Within DFT-HSE06, beryllium orthophosphate in No. 43 is found to have a total spin moment of 0.00 μB per formula unit. Cs2SrSnBr6 in No. 87 was studied in r2SCAN+rVV10, where its total magnetic moment per formula unit equals 0.00 μB. alamosite (lead(II) metasilicate) was studied in r2SCAN+rVV10, where its magnetic moment equals 0.00 μB per formula unit. Within HSEsol, Mg2CdSeS2 in No. 36 is found to have a magnetic moment per formula unit of 0.00 μB. BaScO3 in No. 221 was studied in DFT-PBEsol, where its net magnetic moment equals 1.0 μB/formula unit. Cr(OH)F2·H2O in No. 9 was studied in r2SCAN+U+rVV10, where its total spin moment equals 0.00 μB per formula unit. Within DFT-r2SCAN, BiThO3 in No. 12 is found to have a total magnetic moment of 0.00 μB per formula unit. K2TaAsO6 in No. 225 was studied in DFT-r2SCAN, where its net moment equals 0.00 μB/formula unit. Within DFT-r2SCAN, Ca2Fe2N3 in No. 12 is found to have a magnetic moment of 0.00 μB/formula unit. ScNbV4In2 in P4/mmm was studied in DFT-r2SCAN, where its magnetic moment equals 0.00 μB per formula unit. Within PBE+U, EuFeCo3C in No. 191 (remark: another spin order may be lower) is found to have a magnetic moment per formula unit of 2.18 μB. La3RuI3 in No. 11 was studied in r2SCAN+rVV10, where its magnetic moment per formula unit equals 0.00 μB. Zn2TeSe in No. 160 was studied in r2SCAN+rVV10, where its total magnetic moment per formula unit equals 0.00 μB. Within DFT-r2SCAN, LaMgNiN3 in No. 59 is found to have a total magnetic moment of 2.03 μB per formula unit. Within DFT (LDA), YFe4Al8 in I4/mmm is found to have a magnetic moment of 4.47 μB per formula unit. CaTaO3(OH) in No. 4 was studied in DFT-PBEsol, where its total magnetic moment equals 0.00 μB per formula unit. Within DFT-PBEsol, CuAs2O6 in No. 2 (remark: another spin order may be lower) is found to have a total magnetic moment of 1.00 μB/formula unit. AgCuInGaTe4 in No. 82 was studied in r2SCAN+rVV10, where its magnetic moment equals 0.00 μB/formula unit. Within r2SCAN+rVV10, CuInGeSe4 in No. 82 is found to have a total spin moment of 0.00 μB per formula unit. Y3C in Immm was studied in optB86b-vdW, where its magnetic moment equals 0.00 μB per formula unit. Within DFT-r2SCAN, LiCuMg11Zn15Te27 in R3m is found to have a net moment per formula unit of 0.00 μB. HMnCl3 in No. 2 was studied in SOGGA (remark: not the ground state), where its total magnetic moment equals 5.0 μB/formula unit. Within r2SCAN+rVV10, ThTe2S in Cmcm is found to have a total spin moment of 0.00 μB/formula unit. Nb8Mn2Cu5 in No. 136 was studied in DFT-PBE, where its total spin moment equals 0.00 μB/formula unit.